Simulation summary

Pt4CeP2 (Pnma) by DFT (r2SCAN) => magnetic moment 0.0 μB per atom
Ni2MgP2 (I4/mmm) by DFT (PBEsol) => ΔEf -0.6 eV/atom
FeCu3La2Sr2O10 (Pbam) by r2SCAN+U => volume per atom 12 Å^3/atom
ScCsO2 (C2/c) by r2SCAN+rVV10 => shear modulus of elasticity 11 GPa, tensile modulus 29 GPa